DFT results

Q: What does PBEsol+DMFT give for NiPtAl2 (space group P4/mmm)?
A: The γ_el is 4.244 mJ/(mol K²).

Q: What does r2SCAN give for anti-Ruddlesden–Popper Ca4As2O?
A: The lattice vibrational entropy at 50 K is 20.3 J/(mol K), the lattice vibrational entropy at 100 K is 73.5 J/(mol K), the lattice vibrational entropy at 200 K is 161.7 J/(mol K), the lattice vibrational entropy at 298 K is 223.3 J/(mol K), the lattice vibrational entropy at 600 K is 340.2 J/(mol K) and the lattice vibrational entropy at 1000 K is 427.7 J/(mol K).

Q: What does r²SCAN+rVV10 give for Sn2CaSb2 (space group R-3m, rhombohedral)?
A: The energy above the convex hull is 0.0 meV per atom, the cohesive energy of the solid is 3.41 eV/atom, the density of states at the Fermi level is 0.06 per eV per atom, the Sommerfeld constant without mass enhancement is 0.70 mJ/(mol K²), the volumetric mass density is 5.69 g/cm^3 and the formation energy E_f calculated with spin–orbit coupling (SOC) is -0.462 eV/atom.

Task: estimate the PBEsol+DMFT result for Ni2HfSi2 (space group I4/mmm, tetragonal) (-0.5% uniaxial strain along [110]).
Answer: γ_el 5.685 mJ/(mol K²)

Q: What does r2SCAN give for Co2Sc13 (space group P-1, triclinic)?
A: The energy above the convex hull is 71 meV per atom, the cohesive energy of the solid is 4.13 eV/atom, the density of states at the Fermi level is 0.93 per eV per atom, the Sommerfeld constant without mass enhancement is 32.9 mJ/(mol K²) and the volumetric mass density is 3.39 g/cm^3.

Q: What does r2SCAN give for GaAl2P2Sb (space group Imm2)?
A: The frequency of the lowest Γ-point optical mode (negative values denote imaginary frequencies) is 80.49 cm⁻¹, the coefficient of linear expansion at 300 K averaged over the three principal axes is 4.070 ppm/°C, the Grüneisen parameter at 300 K is 0.589, the heat capacity C_p at 300 K is 130.80 J/(mol K) and the entropy at 298.15 K is 158.64 J/(mol K).

Task: estimate the PBEsol+DMFT result for Ag3Pd5 (space group Cmmm, orthorhombic) (-0.8% uniaxial strain along [010]).
Answer: γ_el 10.768 mJ/(mol K²)

Task: estimate the r²SCAN+rVV10 result for Ba3GeCl2 (space group Immm, orthorhombic).
Answer: energy above the convex hull 21 meV per atom, cohesive energy of the solid 4.05 eV/atom, density of states at the Fermi level 0.16 per eV per atom, Sommerfeld constant without mass enhancement 2.22 mJ/(mol K²) and volumetric mass density 4.33 g/cm^3

Q: What does r2SCAN give for Cr2Sc2C3 (space group C2/m, monoclinic)?
A: The energy above the convex hull is 0.0 meV per atom, the cohesive energy of the solid is 5.85 eV/atom, the density of states at the Fermi level is 0.29 per eV per atom, the Sommerfeld constant without mass enhancement is 4.76 mJ/(mol K²) and the volumetric mass density is 4.60 g/cm^3.

Task: estimate the r2SCAN result for Sr2Pd2In (space group Fdd2).
Answer: energy above the convex hull 20 meV per atom, cohesive energy of the solid 3.53 eV/atom, density of states at the Fermi level 0.57 per eV per atom, Sommerfeld constant without mass enhancement 6.70 mJ/(mol K²) and volumetric mass density 6.41 g/cm^3

Task: estimate the r2SCAN result for La2NiN (space group Cmcm).
Answer: energy above the convex hull 9 meV per atom, cohesive energy of the solid 5.21 eV/atom, density of states at the Fermi level 0.50 per eV per atom, Sommerfeld constant without mass enhancement 4.72 mJ/(mol K²) and volumetric mass density 7.11 g/cm^3

Q: What does PBEsol+DMFT give for Ti6W5Al (space group Immm) (-3% uniaxial strain along [100])?
A: The γ_el is 39.59 mJ/(mol K²).

Task: estimate the r2SCAN result for YMo3B7 (space group Pnma).
Answer: energy above the convex hull 0.0 meV per atom, cohesive energy of the solid 6.44 eV/atom, density of states at the Fermi level 0.24 per eV per atom, Sommerfeld constant without mass enhancement 6.2 mJ/(mol K²) and volumetric mass density 6.85 g/cm^3

Task: estimate the r²SCAN+rVV10 result for amorphous Si67H33 at 1.836 g/cm³ (remark: a learned potential made the glass; the alloy has partly unmixed).
Answer: S_vib at T = 300 K 1.97 k_B per atom and zero-point energy per atom 107 meV per atom

Q: What does r2SCAN give for Sn2Pt2Ba (space group P2_1/m, monoclinic)?
A: The energy above the convex hull is 0.0 meV per atom, the cohesive energy of the solid is 4.85 eV/atom, the density of states at the Fermi level is 0.43 per eV per atom, the Sommerfeld constant without mass enhancement is 5.00 mJ/(mol K²), the volumetric mass density is 10.47 g/cm^3 and the formation energy E_f calculated with spin–orbit coupling (SOC) is -0.839 eV/atom.

Task: estimate the r²SCAN+rVV10 result for Al2BaS4 (space group P4/nbm, tetragonal).
Answer: lattice vibrational entropy at 50 K 21.0 J/(mol K), lattice vibrational entropy at 100 K 62.3 J/(mol K), lattice vibrational entropy at 200 K 136.5 J/(mol K), lattice vibrational entropy at 298 K 193.2 J/(mol K), lattice vibrational entropy at 600 K 305.2 J/(mol K) and lattice vibrational entropy at 1000 K 392.7 J/(mol K)

Q: What does r2SCAN give for Sn2AlCaBa2 (space group Ibam, orthorhombic)?
A: The energy above the convex hull is 107 meV per atom, the cohesive energy of the solid is 3.32 eV/atom, the density of states at the Fermi level is 0.52 per eV per atom, the Sommerfeld constant without mass enhancement is 7.32 mJ/(mol K²), the volumetric mass density is 4.57 g/cm^3 and the formation energy E_f calculated with spin–orbit coupling (SOC) is -0.614 eV/atom.

Task: estimate the r2SCAN result for PtFe2Cr (space group P4/mmm, tetragonal).
Answer: energy above the convex hull 28 meV per atom, cohesive energy of the solid 4.84 eV/atom, density of states at the Fermi level 0.36 per eV per atom, Sommerfeld constant without mass enhancement 3.36 mJ/(mol K²), volumetric mass density 11.31 g/cm^3 and formation energy E_f calculated with spin–orbit coupling (SOC) -0.215 eV/atom

Q: What does r²SCAN+rVV10 give for C7H7ClCoN2O4 (space group C2/c, monoclinic)?
A: The C_v(50 K) is 51 J/(mol K), the C_v(100 K) is 110 J/(mol K), the C_v(200 K) is 178 J/(mol K), the C_v(298 K) is 235 J/(mol K), the C_v(600 K) is 363 J/(mol K) and the C_v(1000 K) is 444 J/(mol K).

Task: estimate the r2SCAN result for Al2InP3 (space group I-4m2, tetragonal).
Answer: frequency of the lowest Γ-point optical mode (negative values denote imaginary frequencies) 90.85 cm⁻¹, coefficient of linear expansion at 300 K averaged over the three principal axes 3.832 ppm/°C, Grüneisen parameter at 300 K 0.599, heat capacity C_p at 300 K 127.50 J/(mol K) and entropy at 298.15 K 143.58 J/(mol K)

Task: estimate the r²SCAN+rVV10 result for Sr3ScP3 (space group Pnma).
Answer: lattice vibrational entropy at 50 K 24.5 J/(mol K), lattice vibrational entropy at 100 K 78.4 J/(mol K), lattice vibrational entropy at 200 K 169.4 J/(mol K), lattice vibrational entropy at 298 K 232.4 J/(mol K), lattice vibrational entropy at 600 K 350.0 J/(mol K) and lattice vibrational entropy at 1000 K 438.2 J/(mol K)

Measurements on La4Ni3O10 (Fmmm) find a density of 7.16 g/cm³ (powder, 298 K, from literature cell parameters, X-ray density).
Q: What does r2SCAN give for La4Ni3O10 (space group Cmce)?
A: The energy above the convex hull is 0.0 meV per atom, the cohesive energy of the solid is 6.11 eV/atom, the density of states at the Fermi level is 0.11 per eV per atom, the Sommerfeld constant without mass enhancement is 4.6 mJ/(mol K²) and the volumetric mass density is 7.15 g/cm^3.

Task: estimate the r2SCAN result for TiAg3F7 (space group R3m, rhombohedral).
Answer: lattice vibrational entropy at 50 K 43 J/(mol K), lattice vibrational entropy at 100 K 116 J/(mol K), lattice vibrational entropy at 200 K 236 J/(mol K), lattice vibrational entropy at 298 K 327 J/(mol K), lattice vibrational entropy at 600 K 504 J/(mol K) and lattice vibrational entropy at 1000 K 641 J/(mol K)

Task: estimate the r2SCAN result for Y2Ni3GaGe4 (space group P-4m2).
Answer: energy above the convex hull 29 meV per atom, cohesive energy of the solid 4.71 eV/atom, density of states at the Fermi level 0.35 per eV per atom, Sommerfeld constant without mass enhancement 8.3 mJ/(mol K²) and volumetric mass density 7.26 g/cm^3